Calculated properties

[r2SCAN] Np3Ni20B6 (Fm-3m): conventional cell volume (116 atoms) = 1241 Å³, volume per atom = 10.70 Å³
[MACE-MPA-0 (machine-learned potential)] TaCo (Pm-3m) (remark: not the ground state): conventional cell volume = 28.66 Å³, number of atoms in the cell = 2
[SG4] YbAu3B2 (P6/mmm): conventional cell volume = 89.70 Å³, number of atoms in the cell = 6
[MACE-MPA-0 (machine-learned potential)] Ba2AgAuO4 (P4/mmm): conventional cell volume = 153.3 Å³, number of formula units Z = 1
[r2SCAN] bcc strontium: conventional cell volume = 111.1 Å³, number of atoms in the cell = 2
[PET-MAD-S 1.6 (machine-learned potential)] Mo6AlSi (Pm-3): conventional cell volume (Z = 1) = 119.3 Å³
[PET-MAD-S 1.6 (machine-learned potential)] MgS2 (R-3m): conventional cell volume (hexagonal axes) = 184.3 Å³, number of formula units Z = 3
[PBEsol] FeAu8 (I4/mmm): conventional cell volume = 297.8 Å³, number of atoms in the cell = 18
[r2SCAN] chromium diboride (R-3m): conventional cell volume (hexagonal axes) = 139.3 Å³, number of atoms in the cell = 18, volume per atom = 7.739 Å³
[r2SCAN] Cu3AsS4 (I-42m): conventional cell volume (16 atoms) = 289.8 Å³
[PET-OMat-S+D3(BJ) (machine-learned potential)] CdZn2S2Se (C222): conventional cell volume = 239.8 Å³, number of atoms in the cell = 12
[rVV10] Cd3Ge2MgO6 (P4mm): conventional cell volume = 182.1 Å³, number of atoms in the cell = 12
[PET-OMat-S (machine-learned potential)] W6C5 (C2/m): conventional cell volume (22 atoms) = 243.0 Å³, volume per atom = 11.04 Å³
[r2SCAN] Ag5Ga4Sn (C2/m): conventional cell volume (20 atoms) = 364.6 Å³
[PBE] Sc2GeHfO7 (Cm): conventional cell volume (22 atoms) = 304.9 Å³, volume per atom = 13.86 Å³
[GFN1-xTB (tight binding)] Ga3AlP4 (P3m1): conventional cell volume = 177.8 Å³, number of formula units Z = 1
[SevenNet-0 (machine-learned potential)] BiNbO4 (C2/c): conventional cell volume = 330.2 Å³, number of atoms in the cell = 24
[rev-vdW-DF2] YHI2 (P63/mmc): conventional cell volume (Z = 2) = 209.9 Å³
[r2SCAN+rVV10] Ba4In2Te2S5 (P4/mbm): conventional cell volume (Z = 2) = 773.5 Å³
[r2SCAN] YCd2AsO6 (R3): conventional cell volume (hexagonal axes, Z = 3) = 362.8 Å³
[r2SCAN+D3(BJ)] HfMoTiN3 (P-3m1): conventional cell volume = 123.6 Å³, number of atoms in the cell = 12
[r2SCAN+rVV10] SrSnSe2 (C2/m): conventional cell volume = 463.5 Å³, number of formula units Z = 4
[PBEsol] YAlSi (Cmcm): conventional cell volume (Z = 4) = 230.0 Å³
[r2SCAN] WInO4 (P-3m1): conventional cell volume (Z = 2) = 220.1 Å³
[PBE+U] Co2NiPO7 (Cm): conventional cell volume = 249.0 Å³, number of formula units Z = 2
[HSE06] BaGdO3 (R-3c): conventional cell volume (hexagonal axes) = 505.2 Å³, number of atoms in the cell = 30, volume per atom = 16.84 Å³
[MACE-MPA-0 (machine-learned potential)] Mg3Hf2TiN6 (C2/m): conventional cell volume = 260.2 Å³, number of atoms in the cell = 24
[r2SCAN] CuCd2GaTe4 (I-4): conventional cell volume = 496.6 Å³, number of formula units Z = 2, volume per atom = 31.04 Å³
[r2SCAN+rVV10] C17H13F3N2O3S (P-1): conventional cell volume (Z = 2) = 833.0 Å³
[r2SCAN] Ba2Sr2P2O (I4/mmm): conventional cell volume (14 atoms) = 399.2 Å³, volume per atom = 28.52 Å³
[MACE-MPA-0 (machine-learned potential)] BaAs2Bi (C2/m): conventional cell volume = 509.5 Å³, number of formula units Z = 4
[r2SCAN] BaMg15Se16 (I-43m): conventional cell volume (Z = 2) = 1748 Å³